hexagonal Zr5CuSn3 (space group P63/mcm), Mössbauer hyperfine parameters of 119Sn / r²SCAN / tin isomer shift referenced to SnO2 or CaSnO3 1.69 mm/s / QS(Sn) -0.78 mm/s / Vzz at the Sn nucleus 8.47 ×10²¹ V/m² / (Vxx − Vyy)/Vzz at the Sn site 0.83